Formula	Symmetry	Theory	Result
AgMo3	#65	r2SCAN	K0 210 GPa
Fe2OCl4	#8	r2SCAN+U+rVV10	maximum local moment m_max 3.63 Bohr magnetons; volume magnetization μ0M 0.00 T; E(lowest non-FM order) − E(FM) -204 meV per magnetic atom
PbS2 (lead(IV) sulfide)	#140	r2SCAN+rVV10	ΔEf -0.42 eV/atom
MnCuLiSe2	#10	r2SCAN	current spin polarization along the optimal direction 0.0 %; largest altermagnetic splitting between spin-up and spin-down bands 0.00 eV; mean altermagnetic spin-splitting energy ⟨ΔE⟩ 0.000 eV